formula  space group  theory  vibrational entropy at 298 K (PBEsol) [J/(mol K)]  lowest phonon frequency at cell-doubling q-points (PBEsol, negative if imaginary) [cm^-1]  PBEsol maximum zone-center phonon frequency without the nonanalytic term [cm^-1]  average phonon wavenumber in GGA-PBEsol [cm^-1]  zero-point vibrational energy calculated with PBEsol [meV per atom]  top-to-bottom frequency ratio of the lowest-lying gap in the PBEsol phonon spectrum (1 when there is no gap)
DyCuOSe  P4/nmm  PBEsol, harmonic  133.6  30  534  204  38.0  1.77